formula & space group & functional & luminous transmittance of a 10 nm thick film [%] & width of the hyperbolic region [eV] & interband ε_2 averaged over 800–2500 nm \\
\hline
orthorhombic La5P4Te & Immm, no. 71 & r2SCAN+rVV10 & 48 & 0.00 & 1.3 \\
hexagonal Au2Mg3PdSc3 & P-62m, no. 189 & DFT-r2SCAN & 33 & 0.00 & 38 \\
trigonal Li7Pb2 & P-3m1, no. 164 & DFT-r2SCAN & 46 & 0.19 & 11 \\
orthorhombic Ba3Se4Y & Cmmm, no. 65 & r2SCAN+rVV10 & 95 & 0.00 & 0.74 \\
CaY2S3 & Immm & DFT-r2SCAN & 87 & 0.00 & 10 \\
orthorhombic Ba2BiO5Zn & Cmc21, no. 36 & DFT-r2SCAN & 86 & 0.63 & 0.04 \\
tetragonal Ba3O7Sb2 & I4/mmm, no. 139 & DFT-r2SCAN & 98 & 0.82 & 3.2 \\
tetragonal CsO8Sn4 & I4/m, no. 87 & DFT-r2SCAN & 98 & 0.11 & 2.7 \\